PbLaTe2 [P4/mmm] | DFT-LDA | unit cell volume 130.4 Å³ | number of formula units Z 1
Co3MoW2 [Pmm2] | HSE06 hybrid DFT | unit cell volume 76.90 Å³ | number of atoms in the cell 6 | volume per atom 12.82 Å³
Ta2Ti2Cu3 [P3m1] | HSE06 hybrid DFT | unit cell volume (7 atoms) 104.4 Å³
InCu2Ce [Fm-3m] | MACE-MPA-0 (machine-learned potential) | unit cell volume 311.8 Å³ | number of formula units Z 4